In₃AlN₂AsP (No. 1) by PBEsol → cell volume V (Z = 2) 340.8 Å³
SrGd2Se4 (I-42d) by r²SCAN → cell volume V (Z = 4) 714.0 Å³